According to MACE-MPA-0+D3(BJ) (machine-learned potential), a sheet of In4Se3S (Pm) (2 layers) has an energy of cleavage of 0.29 J/m².
According to hybrid DFT (HSE06), Rb₄Hg₃Sn₃F₁₈ (C2/m, no. 12) has a theoretical direct gap E_g^dir of 3.56 eV.